DFT results

formula  space group  system  functional  remark  result
Sn4Hg2S3Te3  Pm  at 3 GPa  DFT (r2SCAN)  -  electron band mass 0.18 m₀
CuFe2(AsO4)2(OH)2  P-1  -  r²SCAN+U  -  root-mean-square displacement of hydrogen atoms along a at 298 K 0.124 Å; RMS atomic displacement (H, b axis, 298 K) 0.200 Å; rms thermal displacement of H atoms parallel to c at 298 K 0.154 Å; root-mean-square displacement of arsenic atoms along a at 298 K 0.072 Å; RMS atomic displacement (As, b axis, 298 K) 0.073 Å; rms thermal displacement of As atoms parallel to c at 298 K 0.074 Å
monoclinic Sr₂GeS₄  #11  -  DFT (r2SCAN)  -  lowest ω_opt(Γ) (< 0 if imaginary) -49.39 cm-1; average high-frequency dielectric constant 4.548; directionally averaged long-wavelength refractive index 2.133
V(BF4)2  C2/c  -  r²SCAN+U  -  average net Bader charge per V atom 1.68 e; average net Bader charge per B atom 2.52 e; average net Bader charge per F atom -0.84 e
orthorhombic MgPdPt₂O₆  #65  -  DFT (r2SCAN)  -  elastic constant C44 25.2 GPa; elastic constant C55 68.5 GPa; elastic constant C66 105 GPa
orthorhombic CuZnPu₂O₈  #65  -  r²SCAN+U  -  net magnetic moment μ 0.00 μ_B/atom
(110) tetragonal GaGe₂Bi surface  #122  6.4 Å film  WC  doubtful  average DOS within approximately ±0.2 eV of the Fermi level 0.340 states/eV per atom
orthorhombic Ti₄GaC₂  #63  -  DFT (r2SCAN)  -  elastic constant C44 96.4 GPa; elastic constant C55 146 GPa; elastic constant C66 168 GPa
cerussite (PbCO₃)  #62  -  DFT (r2SCAN)  -  energy separation ΔE to the next valence band 0.01 eV
CoSn4  P3121  -  DFT (r2SCAN)  -  3d-projected electron count per Co site in the occupied bands 8.0; Co 3d-band center vs. E_F (occupied states) -1.60 eV; 5s-projected electron count per Sn site in the occupied bands 1.5; Sn 5s-band center vs. E_F (occupied states) -7.06 eV; 5p-projected electron count per Sn site in the occupied bands 2.5; Sn 5p-band center vs. E_F (occupied states) -3.58 eV
orthorhombic Ni₂IrCu  #25  -  hybrid DFT (HSE06)  -  calculated VBM–CBM gap 0.00 eV
BeZn2CdSeTe3  Pm  at 4 GPa  DFT (r2SCAN)  without LO-TO splitting  highest Γ-point phonon frequency 496 cm-1